DFT results

amorphous Mg70Ga20Zn10; DFT-r2SCAN (remark: a learned potential made the glass); vibrational entropy at 300 K 4.17 k_B per atom; zero-point energy 30.5 meV/atom
amorphous (HfO2)0.514(La2O3)0.215(Al2O3)0.174(BaO)0.097; r2SCAN+rVV10 (remark: a learned potential made the glass); vibrational entropy at 300 K 2.59 k_B per atom; zero-point energy 65.6 meV/atom
amorphous Si49Al17B17Ca17 oxide; r2SCAN+rVV10 (remark: a learned potential made the glass); vibrational entropy at 300 K 1.82 k_B per atom; zero-point energy 100 meV/atom
amorphous Si0.65Ba0.35O0.582N0.712; r2SCAN+rVV10 (remark: a learned potential made the glass); vibrational entropy at 300 K 2.16 k_B per atom; zero-point energy 88.3 meV/atom
amorphous As39Ge30Te31; r2SCAN+rVV10 (remark: a learned potential made the glass); vibrational entropy at 300 K 4.99 k_B per atom; zero-point energy 25.2 meV/atom
amorphous Sn71Ga15In14 oxide; r2SCAN+rVV10 (remark: a learned potential made the glass); vibrational entropy at 300 K 2.37 k_B per atom; zero-point energy 68.3 meV/atom
amorphous Zr33.33O66.67 (at.%); r2SCAN+rVV10 (remark: a learned potential made the glass); vibrational entropy at 300 K 2.24 k_B per atom; zero-point energy 68.4 meV/atom
amorphous (Ta2O5)0.25(SiO2)0.487(HfO2)0.262; r2SCAN+rVV10 (remark: a learned potential made the glass); vibrational entropy at 300 K 2.20 k_B per atom; zero-point energy 83.0 meV/atom
amorphous Hf0.85Si0.15O0.959N0.694; r2SCAN+rVV10 (remark: a learned potential made the glass); vibrational entropy at 300 K 2.36 k_B per atom; zero-point energy 73.4 meV/atom
amorphous Si31C40H29 (at.%, mass density 1.736 g cm⁻³); r2SCAN+rVV10 (remark: a learned potential made the glass); vibrational entropy at 300 K 1.068 k_B per atom; zero-point energy 155 meV/atom
amorphous Hf67Zr33 oxynitride with 14% N; r2SCAN+rVV10 (remark: a learned potential made the glass); vibrational entropy at 300 K 2.39 k_B per atom; zero-point energy 67.8 meV/atom
amorphous Fe69Zr19Sc12; DFT-r2SCAN (remark: a learned potential made the glass); vibrational entropy at 300 K 3.94 k_B per atom; zero-point energy 32.2 meV/atom